Q: What does DFT (r2SCAN) give for orthorhombic FeCo2Pt3 [Cmmm, #65]?
A: The Fe 3d orbital occupancy per atom is 6.5, the mean energy of the filled iron 3d states measured from the Fermi level is -3.80 eV, the Co 3d orbital occupancy per atom is 7.6, the mean energy of the filled cobalt 3d states measured from the Fermi level is -2.81 eV, the Pt 5d orbital occupancy per atom is 9.0 and the mean energy of the filled platinum 5d states measured from the Fermi level is -3.85 eV.

Q: What does DFT (r2SCAN) give for rhombohedral La6CoIr2Pd [R3, #146]?
A: The La 5d orbital occupancy per atom is 2.1, the mean energy of the filled lanthanum 5d states measured from the Fermi level is -2.10 eV, the La 4f orbital occupancy per atom is 0.2, the mean energy of the filled lanthanum 4f states measured from the Fermi level is -1.99 eV, the Co 3d orbital occupancy per atom is 8.0 and the mean energy of the filled cobalt 3d states measured from the Fermi level is -1.49 eV.